| Crystal | Symmetry | Case | Functional | Remark | Formation energy with Fermi level at valence band top (charge +1) [eV] | Formation energy with Fermi level at valence band top (charge 0) [eV] | Formation energy with Fermi level at valence band top (charge -1) [eV] |
|---|---|---|---|---|---|---|---|
| monoclinic Ag7TaS6 | Pc | tungsten incorporated on the tantalum sublattice, under the most favorable growth conditions for the defect | r2SCAN with HSE06 band edges | further charges may be stable | -0.10 | 1.15 | 3.00 |
| Ca2Sn | Pnma | interstitial H, in the growth that favours it most | r2SCAN with HSE06 band edges | - | 1.24 | 0.77 | 0.78 |